Computed values

* tetragonal Mg$_{2}$Hf$_{2}$Ti (space group I4/mmm): r²SCAN energy above hull 33 meV/atom, cohesive energy 4.14 eV/atom, states at Fermi level 0.65 per eV per atom, unenhanced Sommerfeld coefficient 7.65 mJ/(mol K²), density 7.09 g/cm³, formation energy with spin-orbit coupling 0.024 eV/atom